tetragonal Ni2PtCo (P4/mmm, no. 123) by GGA-PBEsol → cell volume per atom 11.7 A^3/atom
Ti2Mo2S5Te3 (P3m1), neutral S vacancy (site 4 of 5), 36-atom cell, from the pure elements by r2SCAN+SOC (remark: doubtful: it includes the strain energy of another functional's geometry) → ΔEf 3.15 eV
monoclinic CaPb2O2Br2 (C2/m, no. 12) by r2SCAN+rVV10 → second-order elastic constant C11 82.1 GPa, second-order elastic constant C12 25.5 GPa, second-order elastic constant C13 12.1 GPa, second-order elastic constant C22 65.7 GPa, second-order elastic constant C23 19.3 GPa, second-order elastic constant C33 38.9 GPa
RuSbAs (Pmn21), at 600 K by r2SCAN meta-GGA → phononic part of the thermal conductivity 11 W/mK, lattice thermal conductivity without isotope scattering 12 W/mK, κL at 100 nm grain size 8.1 W/mK, lattice thermal diffusivity 5.4 mm²/s, isochoric heat capacity Cv 2.13 MJ/(m³ K), heat-capacity-weighted relative anharmonic linewidth (% of phonon frequency) 0.66
monoclinic Hg4MoO5 (P2/c, no. 13) by HSE06 hybrid DFT → calculated band gap 1.89 eV
A15 V3Sn (Pm-3n, no. 223) by DFT-LDA → N(E) within ~0.2 eV of EF 1.617 states/eV per atom
monoclinic Ti8V2Fe (C2/m, no. 12) by r2SCAN meta-GGA → number of 3d electrons per titanium atom in filled states 3.0, occupied Ti 3d band centre relative to EF -1.39 eV, number of 3d electrons per vanadium atom in filled states 3.9, occupied V 3d band centre relative to EF -1.34 eV, number of 3d electrons per iron atom in filled states 6.9, occupied Fe 3d band centre relative to EF -2.19 eV
Y3In2Ga3O12 garnet by r2SCAN meta-GGA → B0 162 GPa
orthorhombic CuO2 (Pnnm, no. 58) by r2SCAN+U → magnetization M 0.00 μB per atom
F-43m BeSe(110) on F-43m AlAs(110) by r2SCAN+rVV10 → W_sep 0.18 J/m^2, shortest film–substrate distance 2.25 Å, interface dipole (ID) -0.16 eV
BaYAgTe2S (Cmcm) by r2SCAN+rVV10 → distance to the convex hull 37 meV per atom, cohesive energy 4.60 eV per atom, density 5.93 g/cm³, formation energy with SOC -1.627 eV per atom
La4BiSb2Se (P2/m) by r2SCAN+rVV10 → modulus of rigidity (G) 34.0 GPa, modulus of elasticity in tension 85.8 GPa, Poisson's ratio ν 0.26, density 6.73 g/cm³, B 59.9 GPa, universal anisotropy index (5G_V/GR + KV/KR − 6) 1.6
monoclinic K2TlGdI6 (C2, no. 5) by r2SCAN+rVV10 → distance to the convex hull 43 meV per atom, cohesive energy 3.16 eV per atom, density 4.35 g/cm³, formation energy with SOC -1.405 eV per atom
(110)-oriented monoclinic Sr3P14 surface (P2_1/c, no. 14) by r2SCAN meta-GGA → E_surf 0.34 J/m^2
triclinic Zr3TiSn4O12 (P1, no. 1), nitrogen dopant on an oxygen site by r2SCAN+rVV10, against HSE06's band edges → dopant acceptor level above the VBM 0.53 eV, deepest defect energy level (above the VBM or below the CBM, whichever is closer) 0.53 eV
(0001)-oriented trigonal BaCaAg2Sb2 surface (P-3m1, no. 164), outermost layer half a plane of Ba, subsurface Sb by r2SCAN+rVV10 → displacement of surface barium atoms away from the middle of the slab -0.38 Å
6H-RbMgF3, scandium dopant on a magnesium site, Wyckoff position 2a at (0, 0, 0), chemical potentials most favourable to the defect by r2SCAN with HSE06 band edges (remark: further charges may be stable) → charge-state +1 formation energy (EF at the VB maximum) -6.38 eV, charge-state 0 formation energy (EF at the VB maximum) 1.09 eV, charge-state -1 formation energy (EF at the VB maximum) 11.18 eV
hexagonal Al(CO3)F (P-6, no. 174) by r2SCAN+rVV10 → formation enthalpy -2.46 eV per atom
Cs2KCoF6 (Immm) by r2SCAN+U → vibrational free energy at 50 K 36 meV per atom, vibrational free energy at 100 K 31 meV per atom, vibrational free energy at 200 K 11 meV per atom, vibrational free energy at 298 K -19 meV per atom, vibrational free energy at 600 K -153 meV per atom, vibrational free energy at 1000 K -389 meV per atom
monoclinic Hg2MnZnS2Se2 (Cm, no. 8) by r2SCAN meta-GGA (remark: not the ground state) → formation enthalpy -0.59 eV per atom
α-GeSe, gallium dopant on a germanium site, in the growth limit that most favours this defect by r2SCAN+rVV10 with HSE06 band edges → ΔHf (EF = E_VBM + Eg/2) 0.87 eV
tetragonal CaMgBi (P4/nmm, no. 129) by r2SCAN+rVV10 (remark: the magnetic order is undecided) → magnetization M 0.30 μB per atom
tetragonal V3Nb5 (P4/mmm, no. 123), cell parameters taken from V3Mo5 by GGA-PBEsol → calculated band gap 0.00 eV
hexagonal Ba2Ag2SbP (P-6m2, no. 187) by HSE06 + spin-orbit coupling → intrinsic Seebeck coefficient at 300 K with DOS scattering 620 μV/K, intrinsic Seebeck coefficient at 600 K with DOS scattering 312 μV/K, intrinsic Seebeck coefficient at 900 K with DOS scattering 209 μV/K
KLuS2 (R-3m), on the lattice of KInS2 by GGA-PBEsol → lowest zone-centre optic mode frequency (negative when imaginary) 103.1 cm-1
CsP7 (Pbcm), (110) surface, ending in 2 Cs over P by r2SCAN+rVV10 → mean in-plane tensile surface stress -0.1 N/m
P-3m1 Ti2O (10-10)/Fm-3m CdO (100) interface by r2SCAN+rVV10 with HSE06 band edges (remark: this method failed a lab check: a barrier's change between two metals on one substrate) → ΦBn -1.17 eV, ΦBp 2.04 eV
WO2F2, free-standing 2D crystal by HISS → calculated electronic gap between occupied and empty levels 2.323 eV
orthorhombic LiClO4 (Pnma, no. 62), electrons in the conduction band by HSE06 + spin-orbit coupling → maximum PF/τ at 300 K 3.6 ×10¹⁰ W/(m K² s), maximum PF/τ at 600 K 9.8 ×10¹⁰ W/(m K² s), maximum PF/τ at 900 K 18 ×10¹⁰ W/(m K² s)
V6P2N (C2/m) by r2SCAN meta-GGA → free-carrier plasma frequency 3.33 eV, rms Fermi velocity ⟨v_F²⟩^(1/2) 2.97 ×10⁵ m/s, ρλ 13.9 ×10⁻¹⁶ Ω m², ħω_p,min 3.01 eV, largest principal value of ωp 3.49 eV, figure of merit ρλ along the optimal transport axis 12.2 ×10⁻¹⁶ Ω m²
tetragonal Co4AgIr (P4/mmm, no. 123) by DFT-LDA → magnetization M 1.00 μB per atom
hexagonal Y3AgGa3Ge2 (P-62m, no. 189) by r2SCAN meta-GGA (remark: metallic, and in good metals electrons carry most of the heat) → Pugh's ratio B/G 2.26, longitudinal sound velocity 4.44 km s⁻¹, transverse sound velocity 2.35 km s⁻¹, average acoustic velocity 2.62 km s⁻¹, Debye temp. 286 K, minimum lattice thermal conductivity 0.68 W/mK